DFT results

[r2SCAN meta-GGA] Ce₃Tl [Pm-3m, No. 221]: energy above hull = 0.0 meV/atom, cohesive energy = 3.77 eV/atom, unenhanced Sommerfeld coefficient = 18.00 mJ/(mol K²), density = 8.79 g/cm³, formation energy with spin-orbit coupling = -0.292 eV/atom
[r2SCAN meta-GGA] CuO₆SbTe [P-31c, No. 163]: energy above hull = 121 meV/atom, cohesive energy = 3.90 eV/atom, states at Fermi level = 0.21 per eV per atom, unenhanced Sommerfeld coefficient = 4.50 mJ/(mol K²), density = 6.20 g/cm³, formation energy with spin-orbit coupling = -1.028 eV/atom
[r2SCAN meta-GGA] Ag₂Mg₅Pd [Pbam, No. 55]: energy above hull = 26 meV/atom, cohesive energy = 2.59 eV/atom, states at Fermi level = 0.32 per eV per atom, unenhanced Sommerfeld coefficient = 5.92 mJ/(mol K²), density = 5.02 g/cm³
[r2SCAN meta-GGA] GaMgSc [P6₃/mmc, No. 194]: energy above hull = 54 meV/atom, cohesive energy = 3.29 eV/atom, states at Fermi level = 0.60 per eV per atom, unenhanced Sommerfeld coefficient = 4.23 mJ/(mol K²), density = 3.93 g/cm³
[r2SCAN meta-GGA] Na6AgF12 [R-3]: energy above hull = 44 meV/atom, cohesive energy = 3.16 eV/atom, states at Fermi level = 0.13 per eV per atom, unenhanced Sommerfeld coefficient = 5.9 mJ/(mol K²), density = 3.01 g/cm³
[r2SCAN meta-GGA] Sn₁₃Zr₂₀ [P2/m, No. 10]: energy above hull = 3 meV/atom, cohesive energy = 5.37 eV/atom, states at Fermi level = 0.53 per eV per atom, unenhanced Sommerfeld coefficient = 41.2 mJ/(mol K²), density = 7.45 g/cm³, formation energy with spin-orbit coupling = -0.637 eV/atom
[r2SCAN meta-GGA] AgAu₂Ga₂Sr [P-3m1, No. 164]: energy above hull = 35 meV/atom, cohesive energy = 3.36 eV/atom, states at Fermi level = 0.34 per eV per atom, unenhanced Sommerfeld coefficient = 4.80 mJ/(mol K²), density = 9.54 g/cm³, formation energy with spin-orbit coupling = -0.509 eV/atom
[r2SCAN meta-GGA] Ca2PdCuP2 [P-6m2]: energy above hull = 2 meV/atom, cohesive energy = 4.22 eV/atom, states at Fermi level = 0.18 per eV per atom, unenhanced Sommerfeld coefficient = 2.58 mJ/(mol K²), density = 4.50 g/cm³
[r2SCAN meta-GGA] Ba₂Ga₃Ge₄In [P-4m2, No. 115]: energy above hull = 89 meV/atom, cohesive energy = 3.44 eV/atom, states at Fermi level = 0.33 per eV per atom, unenhanced Sommerfeld coefficient = 7.7 mJ/(mol K²), density = 6.14 g/cm³
[r2SCAN meta-GGA] CaCd₂ [Imma, No. 74]: energy above hull = 0.0 meV/atom, cohesive energy = 1.78 eV/atom, states at Fermi level = 0.56 per eV per atom, unenhanced Sommerfeld coefficient = 3.96 mJ/(mol K²), density = 5.62 g/cm³
[r2SCAN meta-GGA] AuBi₂Pd [P-3m1, No. 164]: energy above hull = 0.0 meV/atom, cohesive energy = 3.20 eV/atom, states at Fermi level = 0.39 per eV per atom, unenhanced Sommerfeld coefficient = 3.68 mJ/(mol K²), density = 12.38 g/cm³, formation energy with spin-orbit coupling = -0.125 eV/atom
[r2SCAN meta-GGA] Cl₁₂Cu₃KNa₄ [Im-3, No. 204]: energy above hull = 54 meV/atom, cohesive energy = 2.98 eV/atom, states at Fermi level = 0.73 per eV per atom, unenhanced Sommerfeld coefficient = 34.6 mJ/(mol K²), density = 2.61 g/cm³
[r2SCAN+rVV10] Ba2NiSbN [P4/mmm]: energy above hull = 89 meV/atom, cohesive energy = 4.19 eV/atom, states at Fermi level = 0.32 per eV per atom, unenhanced Sommerfeld coefficient = 3.80 mJ/(mol K²), density = 6.09 g/cm³, formation energy with spin-orbit coupling = -0.806 eV/atom
[r2SCAN meta-GGA] Ba7Nb6O21 [R-3m]: energy above hull = 0.0 meV/atom, cohesive energy = 6.49 eV/atom, states at Fermi level = 0.12 per eV per atom, unenhanced Sommerfeld coefficient = 9.9 mJ/(mol K²), density = 6.37 g/cm³
[r2SCAN meta-GGA] AuRhTi [Imm2, No. 44]: energy above hull = 26 meV/atom, cohesive energy = 5.14 eV/atom, states at Fermi level = 0.45 per eV per atom, unenhanced Sommerfeld coefficient = 3.21 mJ/(mol K²), density = 12.29 g/cm³, formation energy with spin-orbit coupling = -0.637 eV/atom
[r2SCAN meta-GGA] Co2Pd [P-3m1]: energy above hull = 107 meV/atom, cohesive energy = 4.42 eV/atom, states at Fermi level = 0.79 per eV per atom, unenhanced Sommerfeld coefficient = 5.61 mJ/(mol K²), density = 10.08 g/cm³